Computed values

crystal & symmetry & theory & isochoric heat capacity (50 K) [J/(mol K)] & isochoric heat capacity (100 K) [J/(mol K)] & isochoric heat capacity (200 K) [J/(mol K)] & isochoric heat capacity (298 K) [J/(mol K)] & isochoric heat capacity (600 K) [J/(mol K)] & isochoric heat capacity (1000 K) [J/(mol K)] \\
\hline
MnCr$_{2}$TeO$_{8}$ & #65 & r2SCAN+U & 12 & 60 & 152 & 209 & 270 & 288 \\
Ba$_{2}$FeRuO$_{6}$ & #225 & r2SCAN+U & 34 & 94 & 172 & 206 & 237 & 245 \\
chromium(II) orthosilicate (Cr2SiO4) & #70 & r2SCAN+U & 14.7 & 46.9 & 95.2 & 122.5 & 156.1 & 167.3 \\
Na2Pd3O4 & Immm & DFT (r2SCAN) & 26.1 & 80.1 & 148.5 & 181.8 & 211.5 & 219.6 \\
KPtIO$_{6}$ & #149 & DFT (r2SCAN) & 29.7 & 68.4 & 128.7 & 165.6 & 206.1 & 217.8 \\
BaZnOTe & #186 & r2SCAN+rVV10 & 38.4 & 64.8 & 84.8 & 92.0 & 97.6 & 98.8 \\
β-technetium trichloride (TcCl3) & - & r2SCAN+rVV10 & 19.2 & 49.6 & 80.0 & 90.0 & 97.2 & 98.8 \\
Mn$_{2}$VSe$_{6}$ & #12 & r2SCAN+rVV10 & 66.6 & 145.8 & 198.0 & 212.4 & 221.4 & 223.2 \\
BaLa$_{2}$Se$_{4}$ & #122 & r2SCAN+rVV10 & 78.4 & 137.2 & 163.8 & 169.4 & 173.6 & 174.3 \\
MgIrF$_{6}$ & #149 & DFT (r2SCAN) & 27.2 & 73.6 & 135.2 & 163.2 & 188.8 & 195.2 \\
Pb$_{2}$(BO$_{3}$)F & #176 & DFT (r2SCAN) & 47.6 & 82.6 & 114.8 & 132.3 & 157.5 & 167.3 \\
ZrOSe & #198 & DFT (r2SCAN) & 12.0 & 33.6 & 55.8 & 64.5 & 72.0 & 73.8 \\